Simulation summary

[r²SCAN] monoclinic PtNi5 (space group Cm): energy above hull = 77 meV/atom, cohesive energy = 4.81 eV/atom, states at Fermi level = 1.18 per eV per atom, unenhanced Sommerfeld coefficient = 16.62 mJ/(mol K²), density = 11.74 g/cm³, formation energy with spin-orbit coupling = 0.017 eV/atom
[PBEsol+DMFT] hexagonal Al6MnSi2 (space group P-62m): electronic heat capacity coefficient γ = 9.306 mJ/(mol K²)